{"formula": "Cu3V2O8", "sg": "P-1", "case": "(012) surface", "xc": "DFT (r2SCAN)", "specific surface energy [J/m^2]": 0.8}